Calculated properties

r2SCAN run on NbAu (Cmme) finished: energy above hull = 41 meV/atom, cohesive energy = 5.07 eV/atom, states at Fermi level = 0.63 per eV per atom, unenhanced Sommerfeld coefficient = 2.98 mJ/(mol K²), density = 13.63 g/cm³, formation energy with spin-orbit coupling = -0.159 eV/atom
r2SCAN run on YZn (Pnma) finished: energy above hull = 26 meV/atom, cohesive energy = 3.16 eV/atom, states at Fermi level = 0.64 per eV per atom, unenhanced Sommerfeld coefficient = 3.00 mJ/(mol K²), density = 5.48 g/cm³
r2SCAN run on ordered Hf0.5Ti1.5Cu (P4mm) finished: energy above hull = 14 meV/atom, cohesive energy = 4.81 eV/atom, states at Fermi level = 0.47 per eV per atom, unenhanced Sommerfeld coefficient = 3.36 mJ/(mol K²), density = 7.76 g/cm³, formation energy with spin-orbit coupling = -0.113 eV/atom
r2SCAN run on La2Cu4AuGa3 (P-4m2) finished: energy above hull = 65 meV/atom, cohesive energy = 3.99 eV/atom, states at Fermi level = 0.57 per eV per atom, unenhanced Sommerfeld coefficient = 13.4 mJ/(mol K²), density = 8.35 g/cm³, formation energy with spin-orbit coupling = -0.457 eV/atom
r2SCAN run on Ti6BiSb (Amm2) finished: energy above hull = 27 meV/atom, cohesive energy = 4.41 eV/atom, states at Fermi level = 0.66 per eV per atom, unenhanced Sommerfeld coefficient = 12.48 mJ/(mol K²), density = 7.04 g/cm³, formation energy with spin-orbit coupling = -0.272 eV/atom
r2SCAN run on LaCu3O4 (Pm-3n) finished: energy above hull = 65 meV/atom, cohesive energy = 4.95 eV/atom, states at Fermi level = 0.34 per eV per atom, unenhanced Sommerfeld coefficient = 6.40 mJ/(mol K²), density = 6.89 g/cm³
r2SCAN run on YPt2ZnGa (I-4m2) finished: energy above hull = 41 meV/atom, cohesive energy = 4.91 eV/atom, states at Fermi level = 0.44 per eV per atom, unenhanced Sommerfeld coefficient = 5.15 mJ/(mol K²), density = 11.16 g/cm³, formation energy with spin-orbit coupling = -0.930 eV/atom
r2SCAN run on Au8Zn2Si (Cm) finished: energy above hull = 43 meV/atom, cohesive energy = 3.25 eV/atom, states at Fermi level = 0.22 per eV per atom, unenhanced Sommerfeld coefficient = 5.6 mJ/(mol K²), density = 15.01 g/cm³, formation energy with spin-orbit coupling = -0.077 eV/atom
r2SCAN run on IrV2Te6 (C2/m) finished: energy above hull = 98 meV/atom, cohesive energy = 3.72 eV/atom, states at Fermi level = 0.22 per eV per atom, unenhanced Sommerfeld coefficient = 4.59 mJ/(mol K²), density = 7.85 g/cm³, formation energy with spin-orbit coupling = -0.371 eV/atom
r²SCAN+rVV10 run on HfZr3Bi2Sb2 (P3m1) finished: energy above hull = 58 meV/atom, cohesive energy = 4.99 eV/atom, states at Fermi level = 0.36 per eV per atom, unenhanced Sommerfeld coefficient = 6.80 mJ/(mol K²), density = 9.13 g/cm³, formation energy with spin-orbit coupling = -0.569 eV/atom
r2SCAN run on AgZn2Al (Pmmm) finished: energy above hull = 38 meV/atom, cohesive energy = 2.35 eV/atom, states at Fermi level = 0.25 per eV per atom, unenhanced Sommerfeld coefficient = 2.40 mJ/(mol K²), density = 7.18 g/cm³
r2SCAN run on Sc2PdCu (Fm-3m) finished: energy above hull = 4 meV/atom, cohesive energy = 4.60 eV/atom, states at Fermi level = 0.68 per eV per atom, unenhanced Sommerfeld coefficient = 6.44 mJ/(mol K²), density = 6.18 g/cm³
r2SCAN run on Mo2CrMn5B2 (P4/mbm) finished: energy above hull = 162 meV/atom, cohesive energy = 4.41 eV/atom, states at Fermi level = 0.67 per eV per atom, unenhanced Sommerfeld coefficient = 15.8 mJ/(mol K²), density = 7.86 g/cm³
r2SCAN run on Zr4AlSnC2 (P-6m2) finished: energy above hull = 33 meV/atom, cohesive energy = 6.42 eV/atom, states at Fermi level = 0.31 per eV per atom, unenhanced Sommerfeld coefficient = 5.92 mJ/(mol K²), density = 6.26 g/cm³, formation energy with spin-orbit coupling = -0.817 eV/atom
r2SCAN run on LaAuZn2 (Cmcm) finished: energy above hull = 19 meV/atom, cohesive energy = 3.15 eV/atom, states at Fermi level = 0.56 per eV per atom, unenhanced Sommerfeld coefficient = 5.28 mJ/(mol K²), density = 9.43 g/cm³, formation energy with spin-orbit coupling = -0.594 eV/atom
r2SCAN run on chromium(III) nitride (CrN) (P6_3/mmc) finished: energy above hull = 223 meV/atom, cohesive energy = 4.78 eV/atom, states at Fermi level = 0.12 per eV per atom, unenhanced Sommerfeld coefficient = 0.56 mJ/(mol K²), density = 6.24 g/cm³; vs experiment: CrN (B1, Fm-3m): density = 6.1 g/cm³ (X-ray density); CrN (rock-salt, Fm-3m): cohesive energy = 5.15 eV per atom
r2SCAN run on CrHfN2 (I4_1/amd) finished: energy above hull = 38 meV/atom, cohesive energy = 6.21 eV/atom, states at Fermi level = 0.30 per eV per atom, unenhanced Sommerfeld coefficient = 2.84 mJ/(mol K²), density = 10.17 g/cm³, formation energy with spin-orbit coupling = -1.351 eV/atom
r2SCAN run on Ta3FeRu2 (P4/mmm) finished: energy above hull = 32 meV/atom, cohesive energy = 7.14 eV/atom, states at Fermi level = 0.53 per eV per atom, unenhanced Sommerfeld coefficient = 7.56 mJ/(mol K²), density = 14.45 g/cm³, formation energy with spin-orbit coupling = -0.303 eV/atom
r2SCAN run on Y2In (Pnma) finished: energy above hull = 9 meV/atom, cohesive energy = 4.03 eV/atom, states at Fermi level = 0.73 per eV per atom, unenhanced Sommerfeld coefficient = 5.16 mJ/(mol K²), density = 5.61 g/cm³
r2SCAN run on Mo3Mn3B8 (Pmm2) finished: energy above hull = 26 meV/atom, cohesive energy = 5.88 eV/atom, states at Fermi level = 0.34 per eV per atom, unenhanced Sommerfeld coefficient = 11.2 mJ/(mol K²), density = 7.21 g/cm³
r2SCAN run on ScMo3B4 (Amm2) finished: energy above hull = 50 meV/atom, cohesive energy = 6.29 eV/atom, states at Fermi level = 0.35 per eV per atom, unenhanced Sommerfeld coefficient = 6.64 mJ/(mol K²), density = 7.30 g/cm³
r2SCAN run on Sc2NiPtC (P4/mmm) finished: energy above hull = 73 meV/atom, cohesive energy = 5.96 eV/atom, states at Fermi level = 0.53 per eV per atom, unenhanced Sommerfeld coefficient = 6.25 mJ/(mol K²), density = 7.94 g/cm³, formation energy with spin-orbit coupling = -0.739 eV/atom
r2SCAN run on CaRh2Sn (Fm-3m) finished: energy above hull = 30 meV/atom, cohesive energy = 4.63 eV/atom, states at Fermi level = 0.30 per eV per atom, unenhanced Sommerfeld coefficient = 2.80 mJ/(mol K²), density = 8.67 g/cm³, formation energy with spin-orbit coupling = -0.573 eV/atom
r2SCAN run on CrCoIr2 (Amm2) finished: energy above hull = 63 meV/atom, cohesive energy = 5.74 eV/atom, states at Fermi level = 0.78 per eV per atom, unenhanced Sommerfeld coefficient = 7.36 mJ/(mol K²), density = 15.65 g/cm³, formation energy with spin-orbit coupling = -0.128 eV/atom
r²SCAN+rVV10 run on Ba3La2YTe6 (C2/m) finished: energy above hull = 31 meV/atom, cohesive energy = 4.78 eV/atom, states at Fermi level = 0.50 per eV per atom, unenhanced Sommerfeld coefficient = 14.2 mJ/(mol K²), density = 5.82 g/cm³, formation energy with spin-orbit coupling = -1.896 eV/atom
r2SCAN run on Ti2PtGa3 (P63/mmc) finished: energy above hull = 67 meV/atom, cohesive energy = 4.56 eV/atom, states at Fermi level = 0.35 per eV per atom, unenhanced Sommerfeld coefficient = 4.98 mJ/(mol K²), density = 8.94 g/cm³, formation energy with spin-orbit coupling = -0.624 eV/atom
r2SCAN run on Sc2MgAu4Al (R-3m) finished: energy above hull = 31 meV/atom, cohesive energy = 4.14 eV/atom, states at Fermi level = 0.43 per eV per atom, unenhanced Sommerfeld coefficient = 8.16 mJ/(mol K²), density = 10.73 g/cm³, formation energy with spin-orbit coupling = -0.780 eV/atom
r2SCAN run on CuAu6In3 (R-3) finished: energy above hull = 33 meV/atom, cohesive energy = 3.31 eV/atom, states at Fermi level = 0.31 per eV per atom, unenhanced Sommerfeld coefficient = 7.3 mJ/(mol K²), density = 13.96 g/cm³, formation energy with spin-orbit coupling = -0.154 eV/atom
r2SCAN run on Y2In3Si2 (C2/m) finished: energy above hull = 63 meV/atom, cohesive energy = 4.05 eV/atom, states at Fermi level = 0.27 per eV per atom, unenhanced Sommerfeld coefficient = 4.48 mJ/(mol K²), density = 6.15 g/cm³
r2SCAN run on La3Mg3PdAu2 (P-62m) finished: energy above hull = 6 meV/atom, cohesive energy = 3.78 eV/atom, states at Fermi level = 0.81 per eV per atom, unenhanced Sommerfeld coefficient = 17.28 mJ/(mol K²), density = 7.30 g/cm³, formation energy with spin-orbit coupling = -0.702 eV/atom
r2SCAN run on CaRuRhP2 (I-4m2) finished: energy above hull = 19 meV/atom, cohesive energy = 5.16 eV/atom, states at Fermi level = 0.36 per eV per atom, unenhanced Sommerfeld coefficient = 4.20 mJ/(mol K²), density = 6.44 g/cm³
r2SCAN run on TaW4Mo4 (I4/mmm) finished: energy above hull = 3 meV/atom, cohesive energy = 7.00 eV/atom, states at Fermi level = 0.40 per eV per atom, unenhanced Sommerfeld coefficient = 8.46 mJ/(mol K²), density = 15.01 g/cm³, formation energy with spin-orbit coupling = -0.066 eV/atom